When tetragonal Li3NpO4 (I4/mmm, No. 139) is calculated with r²SCAN+U, the E_f is -2.7 eV per atom.
We ran DFT-PBEsol on hexagonal HfAu2 (P6/mmm, No. 191) and found that its E_f is -0.5 eV per atom.
We ran r²SCAN+rVV10 on tetragonal Au4SnBi2Sb (I4/mmm, No. 139) and found that its E_f is 0.0 eV per atom.
When Ni2PtO4 (Cmmm) is calculated with r²SCAN+U, the E_f is -1.0 eV per atom.
When MgCd2Sc6In3 (C2/m) is calculated with PET-OMat-S (machine-learned potential), the E_f is -0.4 eV per atom.
We ran DFT-r2SCAN on orthorhombic ScPd4ZnGa2 (Immm, No. 71) and found that its E_f is -0.7 eV per atom.
When tetragonal HfTiSi2As2 (P4mm, No. 99) is calculated with DFT-r2SCAN, the E_f is -0.7 eV per atom.
We ran DFT-PBEsol on monoclinic In2NbVO8 (C2/m, No. 12) (superlattice with 2/2 periodicity) and found that its E_f is -2.2 eV per atom.
When rhombohedral Zn2CoF6 (R-3m, No. 166) is calculated with r²SCAN+U, the E_f is -2.4 eV per atom.
We ran WC on monoclinic Zn4SbPN6 (Cm, No. 8) (remark: doubtful: it includes the strain energy of another functional's geometry) and found that its E_f is -0.2 eV per atom.
When triclinic C13H10BrN3O (P-1, No. 2) is calculated with r²SCAN+rVV10, the E_f is -0.1 eV per atom.
When ZnRhCuSi (F-43m) is calculated with DFT (LDA) (remark: doubtful: it includes the strain energy of another functional's geometry), the E_f is -0.2 eV per atom.
We ran r²SCAN+rVV10 on monoclinic PbMgSn2Cl8 (P2/m, No. 10) and found that its E_f is -1.5 eV per atom.
We ran DFT-PBEsol on tetragonal YGaSiGe (P4/mmm, No. 123) (superlattice with 2/2 periodicity) and found that its E_f is -0.5 eV per atom.
We ran DFT-r2SCAN on trigonal SrScPuO6 (P-31c, No. 163) and found that its E_f is -3.0 eV per atom.
We ran DFT-r2SCAN on Pa2NiC2 (I4/mmm) and found that its E_f is -0.6 eV per atom.